DFT results

[r2SCAN meta-GGA] LuGa2 in Cmmm, orthorhombic, (010) face (remark: on (010), with the saddle 0.25 eV below the gas): r2SCAN E_act for surface dissociation of H2O (gas-phase initial state) = 0.00 eV